Computed values

tungstenite (tungsten disulfide) (space group P6₃/mmc) by r²SCAN+rVV10 → unit-cell volume (6 atoms) 108.4 Å³
Ti₇Mn₈AlH₂ (space group P4/mmm) by r2SCAN → volume of the unit cell (Z = 1) 232.9 Å³
Zr₄RhAg (space group P4/mmm) by r2SCAN → volume of the conventional unit cell 122.1 Å³, number of formula units Z 1
alpha-NaFeO2-type SrHfN₂ by HSEsol → unit cell volume (hexagonal axes) 167.0 Å³, number of formula units Z 3, volume per atom 13.92 Å³
Ba₂PdSn₆ (space group P-3m1) by PET-OMAD-S (machine-learned potential) → unit cell volume 250.9 Å³, number of atoms in the cell 9
Rh₄PdPt₃O₈ (space group R-3m) by MACE-MPA-0 (machine-learned potential) → cell volume V (hexagonal axes, Z = 3) 596.5 Å³
NaH₂I (space group P2₁/m) by PET-MAD-S 1.6+D3(BJ) (machine-learned potential) (remark: doubtful) → volume of the unit cell (8 atoms) 183.8 Å³
AlMo (space group I4₁/amd) by SCAN+rVV10 → cell volume (Z = 4) 118.3 Å³
YPd₂Si (space group Pnma) by MACE-MPA-0 (machine-learned potential) → unit cell volume (Z = 4) 284.1 Å³
Sc5AsS4 (space group Immm) by r2SCAN → conventional cell volume (Z = 2) 365.1 Å³, volume per atom 18.25 Å³
6H-silicon carbide (space group P6₃mc) by PET-MAD-S 1.6 (machine-learned potential) → cell volume V (Z = 6) 124.2 Å³
TaMo2Se2Te4 (space group P3m1) by rev-vdW-DF2 → unit cell volume (9 atoms) 231.4 Å³
Cu₄SnAs₄ (space group P-43m) by PBE → unit cell volume (Z = 1) 192.5 Å³
CrFe2Pd (space group Fm-3m) by PBEsol (remark: not the ground state; doubtful) → unit cell volume (16 atoms) 194.9 Å³
VCrGe₂ (space group Cmmm) by r2SCAN → conventional cell volume 392.4 Å³, number of formula units Z 6, volume per atom 16.35 Å³
Sc₃IF₈ (space group I4mm) by r2SCAN → volume of the conventional unit cell 437.3 Å³, number of formula units Z 2
ZrTiSe₄ (space group P2/m) by r²SCAN+D3(BJ) → volume of the unit cell 142.0 Å³, number of formula units Z 1
Ca₄Ni₄Ga (space group C2/m) by PBEsol → unit cell volume 353.8 Å³, number of atoms in the cell 18
Sr₂MnO₄F₂·H₂O (space group P-42₁m) by r²SCAN+U → unit cell volume 306.2 Å³, number of atoms in the cell 24
SrMoF6 (space group C2) by vdW-DF2 → conventional cell volume (16 atoms) 281.2 Å³
Y₄Ir₇Ga₆ (space group Im-3m) by r2SCAN → volume of the unit cell (34 atoms) 585.5 Å³
B₂CS (space group I-42d) by PET-OMAD-S (machine-learned potential) → unit-cell volume 139.2 Å³, number of atoms in the cell 16
ordered PbS₀.₅Te₀.₅ (space group Pm) by PBE → cell volume 132.8 Å³, number of atoms in the cell 4
Ag2Al (space group P2/m) by MS0 (remark: doubtful: it relaxed to a cell whose proportions differ from the given one's by over 8%) → cell volume V 96.80 Å³, number of formula units Z 2